DFT results

We ran GGA-PBEsol on tetragonal Ru₂TiGe [P4/mmm] and found that its lowest optical phonon at the zone centre (negative if imaginary) is 162.7 cm⁻¹, its mean linear thermal expansion coefficient at 300 K is 7.568 10⁻⁶/K and its mean Grüneisen parameter at 300 K is 2.016.
We ran GGA-PBEsol on orthorhombic TiGeO₄ [Cmmm] (at a pressure of 15 GPa) and found that its lowest optical phonon at the zone centre (negative if imaginary) is 89.57 cm⁻¹.
When orthorhombic PbCs₂Sb₂ [Ibam] is calculated with GGA-PBEsol, the lowest optical phonon at the zone centre (negative if imaginary) is 30.03 cm⁻¹.
We ran MACE-MPA-0 (machine-learned potential) on orthorhombic Ru₅Ta [Cmmm] and found that its lowest optical phonon at the zone centre (negative if imaginary) is 81.55 cm⁻¹.
When tetragonal Rb₄SSe [P4/mmm] is calculated with GGA-PBEsol, the lowest optical phonon at the zone centre (negative if imaginary) is 48.10 cm⁻¹, the mean electronic relative permittivity is 3.342, the long-wavelength refractive index (mean over directions) is 1.828 and the birefringence (extraordinary less ordinary index) is 0.001.
When tetragonal B₂NP [I-42d] (at a pressure of 1.5 GPa) is calculated with r²SCAN, the lowest optical phonon at the zone centre (negative if imaginary) is 412.9 cm⁻¹, the mean lattice thermal conductivity at 300 K is 191.2 W/(m K), the lattice thermal conductivity across the c axis at 300 K is 197.1 W/(m K), the lattice thermal conductivity along the c axis at 300 K is 179.4 W/(m K) and the mean lattice thermal conductivity at 300 K with a single isotope of each element is 206.5 W/(m K).
We ran GGA-PBEsol on orthorhombic Zn₄CdMgO₆ [Pmm2] and found that its lowest optical phonon at the zone centre (negative if imaginary) is 52.30 cm⁻¹.
When NiCo5 [P2/m] (on the lattice of NiCu5) is calculated with r²SCAN, the lowest optical phonon at the zone centre (negative if imaginary) is 116.6 cm⁻¹.
When cubic diamond (C) (uniaxial strain ∥ [111]: +2.4%) is calculated with GGA-PBEsol, the lowest optical phonon at the zone centre (negative if imaginary) is 1234 cm⁻¹, the mean electronic relative permittivity is 5.845, the long-wavelength refractive index (mean over directions) is 2.418 and the birefringence (extraordinary less ordinary index) is 0.066. Measurements on unstrained C (diamond, Fd-3m) find an electronic permittivity of 5.7 and a refractive index of 2.419 (at 589 nm, yellow light). Measurements on unstrained C (graphite, P63/mmc) find a size of the birefringence of 0.5 (single crystal).
We ran r²SCAN on Heusler AlCo₂Nb and found that its lowest optical phonon at the zone centre (negative if imaginary) is 223.9 cm⁻¹.
When rhombohedral YLi₂RbCl₆ [R-3] is calculated with r²SCAN, the lowest optical phonon at the zone centre (negative if imaginary) is 48.47 cm⁻¹.
When tetragonal Ni₂YbSi₂ [I4/mmm] ((100)-plane biaxial strain: +1.5%) is calculated with r²SCAN, the lowest optical phonon at the zone centre (negative if imaginary) is 125.8 cm⁻¹.
We ran optB88-vdW on CuCN [P6mm] (on the lattice of AuCN) and found that its lowest optical phonon at the zone centre (negative if imaginary) is 225.6 cm⁻¹.
When Ga2PAs [P3m1] is calculated with GGA-PBEsol, the lowest optical phonon at the zone centre (negative if imaginary) is 40.52 cm⁻¹.
We ran r²SCAN on tetragonal BaSb₂O₆ [P4/mmm] ((001)-plane biaxial strain: -2%) and found that its lowest optical phonon at the zone centre (negative if imaginary) is 124.2 cm⁻¹.
We ran MACE-MPA-0 (machine-learned potential) on Sn3Pb2Si3 [Amm2] (at 2 GPa) and found that its lowest optical phonon at the zone centre (negative if imaginary) is 21.37 cm⁻¹.
When orthorhombic SnGe₂O₆ [Ima2] is calculated with MACE-MPA-0 (machine-learned potential), the lowest optical phonon at the zone centre (negative if imaginary) is -62.16 cm⁻¹.
We ran r²SCAN on monoclinic AlGa₂B₃N₂P₄ [Cm] ((001)-plane biaxial strain: -0.75%) and found that its lowest optical phonon at the zone centre (negative if imaginary) is 96.83 cm⁻¹.
We ran PBEsol+D3(BJ) on cubic CaLiH₃ [Pm-3m] and found that its lowest optical phonon at the zone centre (negative if imaginary) is 321.5 cm⁻¹, its mean electronic relative permittivity is 5.562, its long-wavelength refractive index (mean over directions) is 2.358 and its birefringence (extraordinary less ordinary index) is 0.000.
When 2H-CuScO₂ [P6₃/mmc] (uniaxial strain ∥ [1-100]: -1%) is calculated with r2SCAN+D3(BJ)-ATM, the lowest optical phonon at the zone centre (negative if imaginary) is 50.90 cm⁻¹, the mean electronic relative permittivity is 5.535 and the long-wavelength refractive index (mean over directions) is 2.353.
We ran MACE-MPA-0+D3(BJ) (machine-learned potential) on rhombohedral AgCaSeCl [R-3m] (biaxially strained by +3% in the (0001) plane, cell otherwise fixed) and found that its lowest optical phonon at the zone centre (negative if imaginary) is 39.19 cm⁻¹.
When trigonal Au₂Pt₂Mo [P-3m1] is calculated with MACE-MPA-0 (machine-learned potential), the lowest optical phonon at the zone centre (negative if imaginary) is 24.14 cm⁻¹.
We ran PET-OMat-S (machine-learned potential) on tetragonal TiZr₄ScSi₄ [P4/m] and found that its lowest optical phonon at the zone centre (negative if imaginary) is 119.5 cm⁻¹.
When rhombohedral TeS₂ [R-3m] is calculated with rVV10, the lowest optical phonon at the zone centre (negative if imaginary) is 65.66 cm⁻¹.
When rhombohedral Mo₂Ta₃ [R-3m] is calculated with PET-OMat-S (machine-learned potential), the lowest optical phonon at the zone centre (negative if imaginary) is 134.4 cm⁻¹.
When hexagonal ZnSrOS [P6₃mc] is calculated with GGA-PBEsol, the lowest optical phonon at the zone centre (negative if imaginary) is 62.28 cm⁻¹, the mean electronic relative permittivity is 4.910, the mean lattice thermal conductivity at 300 K is 5.486 W/(m K), the lattice thermal conductivity across the c axis at 300 K is 5.875 W/(m K), the lattice thermal conductivity along the c axis at 300 K is 4.709 W/(m K) and the mean lattice thermal conductivity at 300 K with a single isotope of each element is 5.586 W/(m K).
We ran WC on Li2InAlSe4 [I-4] and found that its lowest optical phonon at the zone centre (negative if imaginary) is 62.74 cm⁻¹.
We ran N12 on cubic GaInCa₆O₂ [Fm-3m] (at a pressure of 4 GPa) and found that its lowest optical phonon at the zone centre (negative if imaginary) is 53.55 cm⁻¹.
We ran r²SCAN on RbCl2F [P4/mmm] (-0.5% uniaxial strain along [100]) and found that its lowest optical phonon at the zone centre (negative if imaginary) is 56.59 cm⁻¹.
When Mg2Pd3In [R-3m] is calculated with r²SCAN, the lowest optical phonon at the zone centre (negative if imaginary) is -42.46 cm⁻¹.
When TaAu [P4/mmm] is calculated with r²SCAN, the lowest optical phonon at the zone centre (negative if imaginary) is 104.0 cm⁻¹.
We ran MACE-MPA-0 (machine-learned potential) on tetragonal Al₄Ni₃Ru [P4/mmm] and found that its lowest optical phonon at the zone centre (negative if imaginary) is 99.76 cm⁻¹.